DFT results

Hf2C in P-31m by HSE06 → volume of the conventional unit cell 145.7 Å³, number of formula units Z 3
Ba(N3)2 in P21/m by r²SCAN+rVV10 → volume of the conventional unit cell 222.2 Å³, number of atoms in the cell 14, volume per atom 15.87 Å³
FeCoAs2 in Pmn21 by GGA-PBEsol → volume of the conventional unit cell 103.2 Å³, number of formula units Z 2
HfZrN in Pmn21 by MACE-MPA-0 (machine-learned potential) → volume of the conventional unit cell (6 atoms) 94.64 Å³
cubic Laves phase LaRu2 by MS2 → volume of the conventional unit cell (24 atoms) 443.3 Å³
CaZn2Si2 in Imm2 by GGA-PBEsol → volume of the conventional unit cell (10 atoms) 175.9 Å³, volume per atom 17.59 Å³
Zr3Mo2Ga3B in P63/mcm by r²SCAN → volume of the conventional unit cell (Z = 2) 293.4 Å³, volume per atom 16.30 Å³
CsNaCdO2 in C2/m by r²SCAN → volume of the conventional unit cell (20 atoms) 389.7 Å³